rVV10 run on C6H8As2 [P21/c, #14] finished: unit cell volume = 346.6 Å³, number of formula units Z = 2, volume per atom = 10.83 Å³
LDA run on SrAsP2 [Cm, #8] finished: unit cell volume = 347.0 Å³, number of atoms in the cell = 16, volume per atom = 21.68 Å³
r2SCAN+D3(BJ) run on Hf4SnSe9Te [Cm, #8] finished: unit cell volume (30 atoms) = 786.8 Å³
r2SCAN+U run on Ba2NiO3 [Immm, #71] finished: unit cell volume (12 atoms) = 207.4 Å³, volume per atom = 17.28 Å³
HSE06 run on K4PdP2S8 [P-1, #2] finished: unit cell volume (15 atoms) = 412.6 Å³
PET-OMAD-S (machine-learned potential) run on ZrTa5C4 [P3m1] finished: unit cell volume = 134.2 Å³, number of formula units Z = 1, volume per atom = 13.42 Å³
MACE-MPA-0 (machine-learned potential) run on Hg3ZnS2Se2 [Cm] finished: unit cell volume (16 atoms) = 434.5 Å³
MACE-MPA-0 (machine-learned potential) run on AgSeO4 [P-1] finished: unit cell volume (Z = 2) = 202.5 Å³
r2SCAN run on Zr2Se [P63/mmc] finished: unit cell volume = 131.6 Å³, number of formula units Z = 2, volume per atom = 21.94 Å³
PET-OMAD-S (machine-learned potential) run on Hg5S4Se [I-4m2, #119] finished: unit cell volume = 519.9 Å³, number of formula units Z = 2
rev-vdW-DF2 run on ScClIBr [C2, #5] finished: unit cell volume = 520.8 Å³, number of formula units Z = 4
r2SCAN run on Li2CuSbS4 [Pc, #7] finished: unit cell volume (16 atoms) = 335.6 Å³
PET-MAD-S 1.6+D3(BJ) (machine-learned potential) run on ZrPtS4 [P2/m, #10] finished: unit cell volume (Z = 1) = 124.6 Å³
PET-OMat-S (machine-learned potential) run on ZnAu2Sn [Fm-3m, #225] finished: unit cell volume (Z = 4) = 313.5 Å³, volume per atom = 19.59 Å³
PBEsol run on La2Mn2CGe2 [C2/m, #12] finished: unit cell volume (Z = 2) = 252.2 Å³
r2SCAN+D3(BJ) run on BiAsS3 [R3m, #160] finished: unit cell volume (hexagonal axes, Z = 3) = 346.1 Å³, volume per atom = 23.07 Å³
EAM (force field) run on Pd2Ni [P-1] finished: unit cell volume = 82.70 Å³, number of formula units Z = 2
r2SCAN+U run on double perovskite La2NiTiO6 finished: unit cell volume = 244.0 Å³, number of formula units Z = 2
MACE-MPA-0 (machine-learned potential) run on LaY2RhPd2Ge3 [Amm2, #38] finished: unit cell volume (Z = 2) = 369.3 Å³
PET-OMat-S (machine-learned potential) run on Ga5AlNAs5 [Pm, #6] finished: unit cell volume = 253.7 Å³, number of formula units Z = 1
LDA run on GaAlN2 [R-3m, #166] finished: unit cell volume (hexagonal axes) = 103.9 Å³, number of formula units Z = 3
optB86b-vdW run on LuOBr (lutetium oxybromide) [P4/nmm, #129] finished: unit cell volume (6 atoms) = 117.7 Å³, volume per atom = 19.62 Å³
r2SCAN+rVV10 run on Li2Tl3InI6 [C2/m, #12] finished: unit cell volume (Z = 2) = 873.6 Å³, volume per atom = 36.40 Å³
PET-OMat-S (machine-learned potential) run on Nb3V3CoRh [R3, #146] finished: unit cell volume (hexagonal axes, 24 atoms) = 361.1 Å³